1. ordered BaZr0.5Ti0.5O3(210) surface [Fm-3m], half a layer of Ba2O2 termination above ZrTiO4: DFT-r2SCAN scalar surface stress ½ Tr f (positive if tensile) -0.1 N/m
2. Fe2Pd3Pt2Ni [Amm2]: SOGGA cell volume per atom 13.4 Å3/atom
3. RaSr2S3 [P-3m1]: r2SCAN + spin-orbit coupling SOC-induced split-off energy of the valence band 0.15 eV, VB spin splitting 0.00 meV, k-linear spin-splitting coefficient of the valence band 0.00 eV Å, CB spin splitting 0.00 meV, coefficient α of the linear-in-k spin splitting in the conduction band 0.00 eV Å
4. Cs3H2F [Immm]: DFT-r2SCAN lattice constant a 4.389 Å, cell length b 6.225 Å, unit cell dimension c 13.26 Å, ρ_calc 3.848 g/cc, mean nearest-neighbor separation 3.070 Å
5. TiMnFe2 [P4/mmm]: DFT-PBEsol cell volume per atom 11.5 Å3/atom
6. Ni9InAl2 [P4/mmm]: DFT-r2SCAN bare plasma frequency ωpl 4.03 eV, Fermi-surface rms average of vF 3.62 ×10⁵ m/s, bulk resistivity × electron mean free path 13.0 ×10⁻¹⁶ Ω m², minimum plasma frequency 3.70 eV, largest principal value of ωp 4.19 eV, ρ × λ (best axis) 12.1 ×10⁻¹⁶ Ω m²
7. Bi(CO3)F [P-62m], holes: r2SCAN + spin-orbit coupling 900 K Seebeck coefficient when doped to 1e+18 carriers per cubic centimeter 847 uV/K, 900 K Seebeck coefficient when doped to 1e+19 carriers per cubic centimeter 649 uV/K, 900 K Seebeck coefficient when doped to 1e+20 carriers per cubic centimeter 450 uV/K, 900 K Seebeck coefficient when doped to 1e+21 carriers per cubic centimeter 250 uV/K
8. R-3m CdCl2(0001) on Cmc21 Al4CO4(110): r2SCAN+rVV10 with HSE06 band edges valence band offset Ev(CdCl2) − Ev(Al4CO4) -1.80 eV, conduction band offset Ec(CdCl2) − Ec(Al4CO4) -2.15 eV
9. PbSeS (75.6% S) [Fm-3m], random mixed crystal: r2SCAN+rVV10 mean nearest-neighbour Pb–Se distance 3.04 Å, mean nearest-neighbour Pb–S distance 2.98 Å
10. CsBaCrF6 [Imma]: r2SCAN+U average electron effective mass 2.00 m0
11. CdGeAsP [I212121], at 600 kelvin: DFT-r2SCAN lattice component of thermal conductivity (κl) 3.7 W/mK, isotopically pure lattice thermal conductivity 3.7 W/mK, polycrystalline lattice thermal conductivity (100 nm grain size) 1.9 W/mK, thermal diffusivity of the lattice 2.2 mm²/s, volumetric specific heat at constant volume 1.70 MJ/(m³ K), anharmonic phonon line width in % of frequency (heat-capacity-weighted average) 2.4
12. C8H11N9O5 [P21/m]: DFT-HSE06 calculated band gap 2.98 eV
13. Ca11AlAs9 [Iba2]: DFT-r2SCAN calculated Eg^dir 1.77 eV
14. Hf2TiAgN [P4/mmm]: DFT-r2SCAN magnitude of e²qQ/h at the N site 0.439 MHz, highest-frequency N NQR line 0.333 MHz
15. Ca2Mg6In3 [P-62m]: DFT-r2SCAN Ca 3d projected DOS at the Fermi level (states/eV per Ca atom) 0.49, In 5s projected DOS at the Fermi level (states/eV per In atom) 0.038, In 5p projected DOS at the Fermi level (states/eV per In atom) 0.91
16. La3Rh2In3 [C2/m]: DFT-r2SCAN indium 5s occupation number per atom 1.2, centre of gravity of the occupied In 5s states with respect to the Fermi energy -5.65 eV, indium 5p occupation number per atom 2.0, centre of gravity of the occupied In 5p states with respect to the Fermi energy -1.97 eV
17. (C4H4N2)(C2I2F4) [P-1]: DFT-HSE06 calculated Eg^dir 4.58 eV, calculated energy gap including spin-orbit interaction 4.30 eV, calculated lowest direct bandgap including spin-orbit interaction 4.40 eV
18. Rh5Ga2P [Pbam]: DFT-r2SCAN density of states at the Fermi level 0.58 per eV per atom
19. Ag5Au2Bi [Immm]: DFT-r2SCAN real part ε1 of the complex permittivity for 633 nm light -17, imaginary part of the dielectric constant at a wavelength of 633 nm 15
20. Ag2PdIrF8 [P-1]: r2SCAN shifted to the HSE06 gap calculated optical absorption onset relative to Eg 0.00 eV, photon energy hν at the 10 per micron onset of direct absorption 1.79 eV, α_dir(589 nm) 9.7 per μm, theoretical maximum power conversion efficiency of a 0.5 μm thick solar cell from direct absorption 28.3 %
21. Ag2SeO3 [P21/c]: DFT-r2SCAN dE_g/dP 2.3 meV/GPa, calculated hydrostatic deformation potential of the gap (dE_g/dlnV) -0.10 eV, calculated derivative of the smallest direct gap with respect to ln V -0.41 eV, B 44.7 GPa
22. CoNi4Cu3(11-20) surface [P3m1], thickness t = 6.2 Å: DFT-PBEsol mean nearest-neighbor separation 2.377 Å, vertical distance between the film's topmost and bottommost nuclei 4.907 Å, closest atom–atom distance 2.287 Å
23. Ba2TaAs3 [Cmcm]: r2SCAN+rVV10 bare plasma frequency ωpl 2.01 eV, Fermi-surface rms average of vF 3.72 ×10⁵ m/s, bulk resistivity × electron mean free path 52.8 ×10⁻¹⁶ Ω m², minimum plasma frequency 1.10 eV, largest principal value of ωp 3.05 eV, ρ × λ (best axis) 29.5 ×10⁻¹⁶ Ω m²
24. YCoB2 [Pnma], at 300 kelvin: DFT-r2SCAN wavenumber below which vibrational modes carry 50% of the heat current 107 cm-1, wavenumber below which vibrational modes carry 90% of the heat current 160 cm-1
25. Zn5O4F2 [Pnnm]: DFT-r2SCAN magnetic moment per atom 0.00 Bohr magnetons per atom
26. Pt4Ag3Sn [I4/mmm], +1.2% biaxial strain in the (110) plane: DFT-PBEsol total energy per atom referenced to zero strain 3.719 meV atom⁻¹, mean in-plane stress (negative in compression) 3.058 GPa
27. film of AuGa on SiGe (001): DFT-r2SCAN γ_int 0.76 J m⁻²
28. defect chalcopyrite ZnAl2Te4, Te_Al defect, 2b site (0, 0, 0.5), under growth conditions most favorable to the defect: r2SCAN+rVV10 with HSE06 band edges (remark: further charges may be stable) energy of defect formation with the Fermi level at the gap centre 1.53 eV
29. Ba6Pt3Au [P21/m]: DFT-r2SCAN mean Bader charge on barium atoms 1.11 e, mean Bader charge on platinum atoms -1.75 e, mean Bader charge on gold atoms -1.41 e
30. ordered Mg0.25Hg0.75O [I4/mmm]: DFT-r2SCAN cell volume per atom 13.6 Å3/atom
31. LaRuSn2 [P21/m]: DFT-r2SCAN mean Bader charge on lanthanum atoms 1.50 e, mean Bader charge on ruthenium atoms -0.97 e, mean Bader charge on tin atoms -0.27 e
32. Ti4CuZn5 [P4/mmm]: DFT-r2SCAN average atomic basin volume of titanium from Bader analysis 12.2 Å³, average atomic basin volume of copper from Bader analysis 12.9 Å³, average atomic basin volume of zinc from Bader analysis 17.2 Å³